DFT results

1. Cd3Mo on top of amorphous Al2O3: r²SCAN (remark: a learned potential made the glass) work function of the separated electrode 3.813 eV, W_sep (unrelaxed) 0.745 J m⁻²
2. HfTl on amorphous Al2O3: r²SCAN (remark: a learned potential made the glass) work function of the separated electrode 3.79 eV, W_sep (unrelaxed) 0.879 J m⁻²
3. crystalline Nb3MoN4 on top of amorphous ZrO2: r²SCAN (remark: a learned potential made the glass) work function of the separated electrode 3.055 eV, W_sep (unrelaxed) 2.325 J m⁻²
4. Ru3Rh on top of amorphous ZrO2: r²SCAN (remark: a learned potential made the glass) work function of the separated electrode 4.593 eV, W_sep (unrelaxed) 1.867 J m⁻²
5. RuZn on amorphous Al2O3: r²SCAN (remark: a learned potential made the glass) work function of the separated electrode 4.059 eV, W_sep (unrelaxed) 1.001 J m⁻²
6. PtSc on top of amorphous Al2O3: r²SCAN (remark: a learned potential made the glass) work function of the separated electrode 3.09 eV, W_sep (unrelaxed) 2.85 J m⁻²
7. largely disordered Ba3W on amorphous HfO2 with 4.5 O/nm² between them: r²SCAN (remark: a learned potential made the glass) work function of the separated electrode 2.629 eV
8. AuSn on top of amorphous Al2O3: r²SCAN (remark: a learned potential made the glass) work function of the separated electrode 4.323 eV, W_sep (unrelaxed) 0.486 J m⁻²